1. Al4SbTe3 [I4/mmm]: r2SCAN volume of the unit cell 391.7 Å³, number of atoms in the cell 16
2. YSi [Cmcm]: HSE06 volume of the unit cell 346.2 Å³, number of formula units Z 8, volume per atom 21.64 Å³
3. Bi2SeS2 [R-3m]: HSE06 volume of the unit cell (hexagonal axes) 449.1 Å³, number of atoms in the cell 15
4. wurtzite AlN [P63mc]: PBEsol volume of the unit cell (4 atoms) 41.84 Å³, volume per atom 10.46 Å³
5. Ca6AlSnO2 [Fm-3m]: r2SCAN volume of the unit cell (40 atoms) 899.3 Å³
6. HfCrC [P3m1]: HSE06 volume of the unit cell (3 atoms) 41.81 Å³
7. InB2AlP4 [Amm2]: r2SCAN volume of the unit cell 539.3 Å³, number of formula units Z 4
8. wurtzite MgS: r2SCAN+rVV10 volume of the unit cell (4 atoms) 90.00 Å³, volume per atom 22.50 Å³
9. C24H24CuN6O14S2 [P-1]: r2SCAN+rVV10 volume of the unit cell 705.7 Å³, number of formula units Z 1
10. BeGeAs2 [I-42d]: r2SCAN volume of the unit cell (16 atoms) 317.0 Å³
11. SrAg5 [P6/mmm]: r2SCAN volume of the unit cell 129.9 Å³, number of atoms in the cell 6
12. AgCu2Sn [Ama2]: PET-OMat-S (machine-learned potential) volume of the unit cell (16 atoms) 260.5 Å³, volume per atom 16.28 Å³
13. CaAl2N2 [P63/mmc]: r2SCAN volume of the unit cell 128.4 Å³, number of formula units Z 2
14. Rh3Pt [P4/mmm]: PET-OMat-S (machine-learned potential) volume of the unit cell (4 atoms) 57.71 Å³
15. KLaSn2O6 [P4/mmm]: TPSS volume of the unit cell 136.3 Å³, number of atoms in the cell 10
16. Sn2Ge2Si9C [Cm]: r2SCAN volume of the unit cell (28 atoms) 570.0 Å³, volume per atom 20.36 Å³